{"formula": "K₂Pt₃SnSe₆", "sg": "P3̄m1", "case": "temperature: 300", "xc": "DFT-HSE06", "κL,c (300 K, BTE, HSE06) [W/m-K]": 0.38}
{"formula": "CaMg₂P₂", "sg": "P3̄m1", "case": "temperature: 300", "xc": "DFT-HSE06", "κL,c (300 K, BTE, HSE06) [W/m-K]": 7.32}
{"formula": "LaNiBi", "sg": "F4̄3m", "case": "temperature: 300", "xc": "DFT-HSE06", "κL,c (300 K, BTE, HSE06) [W/m-K]": 4.56}